Calculations on SnReCl6 [P-3] with r2SCAN+rVV10 yield an energy lowering from the most stable collinear to a spiral spin structure of 1.3 meV per magnetic atom, a spin-spiral rotation angle per unit length of 360 ° per nm, a spin-spiral period of 10 Å and a spin-spiral turn angle between the closest neighbors that turn, measured from collinear alignment of 13 °. With r2SCAN, we obtain for monoclinic CoMnZr2Si2 [P21/m] an energy lowering from the most stable collinear to a spiral spin structure of 0.0 meV per magnetic atom, a spin-spiral rotation angle per unit length of 0 ° per nm and a spin-spiral turn angle between the closest neighbors that turn, measured from collinear alignment of 0.00 °.